Calculated properties

compound  symmetry  theory  remark  result
Na2CaPbO4  P2/m  r²SCAN  -  volume of the unit cell 107.3 Å³; number of atoms in the cell 8
PbF4  C2/c  r2SCAN+D3(BJ)  doubtful: two programs disagree under rev-vdW-DF2  volume of the unit cell (Z = 4) 243.7 Å³; volume per atom 12.19 Å³